Computed values

PET-OMAD-S (machine-learned potential) predicts that Sc3ZnS (#221) has a cell volume V of 106.2 Å³ and a number of atoms in the cell of 5. r²SCAN gives Eu2CN2Cl2 (C2/m) a unit cell volume of 285.1 Å³ and a number of formula units Z of 2. PBE+D3(BJ) gives InTeI (#14) a cell volume of 422.5 Å³, a number of formula units Z of 4 and a volume per atom of 35.21 Å³. PBE gives δ′-NbN a unit-cell volume of 43.39 Å³ and a number of atoms in the cell of 4. SCAN+rVV10 predicts that Ba3CaAg4Se2Te2F4 (#107) has a cell volume (32 atoms) of 712.3 Å³. HSE06 gives MgHg2S3 (#9) a cell volume (24 atoms) of 596.0 Å³. LDA predicts that zinc-blende BeS has a cell volume (Z = 4) of 110.9 Å³. PBEsol predicts that Ta2V2WRu (#99) has a volume of the unit cell (6 atoms) of 89.79 Å³. r²SCAN+rVV10 gives KFe2IO6 (#146) a unit cell volume (hexagonal axes) of 381.0 Å³ and a number of atoms in the cell of 30. HSE06 gives Ag2HgSiSe3Te (Cm) a volume of the conventional unit cell (16 atoms) of 437.9 Å³. PBEsol gives Sr3SSe2 (#164) a volume of the conventional unit cell (6 atoms) of 171.9 Å³ and a volume per atom of 28.65 Å³. r²SCAN+rVV10 predicts that Zr2I3Cl3 (#189) has a cell volume (8 atoms) of 279.2 Å³. PBE predicts that lacunar spinel GaNb4S8 has a volume of the unit cell of 1022 Å³ and a number of atoms in the cell of 52. r²SCAN predicts that DyNb2Ga4 (#139) has a unit cell volume (Z = 2) of 250.7 Å³. PBEsol gives VAs (#194) a volume of the conventional unit cell (Z = 2) of 58.92 Å³ and a volume per atom of 14.73 Å³. r²SCAN gives ScCl3 (#221) a unit cell volume of 122.6 Å³ and a number of atoms in the cell of 4. r²SCAN gives BaIrAs2 (#11) a unit cell volume of 194.6 Å³ and a number of formula units Z of 2. PBEsol predicts that AuCuSn2 (#187) has a unit cell volume (8 atoms) of 162.6 Å³ and a volume per atom of 20.33 Å³. BLYP predicts that Cu2MnAl Heusler alloy (Fm-3m) has a unit cell volume of 217.8 Å³ and a number of atoms in the cell of 16. PBEsol predicts that Al4Sb3P (#215) has a volume of the unit cell of 213.5 Å³ and a number of atoms in the cell of 8. SevenNet-0 (machine-learned potential) predicts that Cu2IrZn (P4/mmm) has a unit cell volume of 52.09 Å³ and a number of atoms in the cell of 4. r²SCAN predicts that LiAuF2 (#166) has a cell volume V (hexagonal axes, 12 atoms) of 143.2 Å³ and a volume per atom of 11.93 Å³. SevenNet-l3i5 (machine-learned potential) predicts that GaAl3P2Sb2 (P-4m2) has a unit cell volume of 198.9 Å³, a number of formula units Z of 1 and a volume per atom of 24.86 Å³. r²SCAN gives V16Fe32Al15Si (#229) a unit cell volume of 1443 Å³, a number of formula units Z of 2 and a volume per atom of 11.27 Å³. r²SCAN gives Mn15RuN16 (Im-3m) a cell volume of 589.4 Å³ and a number of atoms in the cell of 64. PBEsol predicts that NpNi2Ge2 (I4/mmm) (remark: not the ground state; doubtful) has a unit cell volume (Z = 2) of 155.5 Å³ and a volume per atom of 15.55 Å³. MACE-MPA-0 (machine-learned potential) gives TiW2CrN2 (#99) a unit cell volume of 67.35 Å³ and a number of atoms in the cell of 6. PBEsol gives CeN (Fm-3m) a unit cell volume of 124.1 Å³ and a number of formula units Z of 4. r²SCAN+rVV10 predicts that CaTe2O5 (#14) has a unit cell volume of 528.6 Å³, a number of atoms in the cell of 32 and a volume per atom of 16.52 Å³. r²SCAN gives zircon-type ErVO4 a volume of the unit cell (24 atoms) of 310.6 Å³. rSCAN gives PtAg3 (Pm-3m) a cell volume V (4 atoms) of 66.49 Å³. r²SCAN predicts that Mn3O2S (C2/m) has a volume of the unit cell (Z = 4) of 357.6 Å³.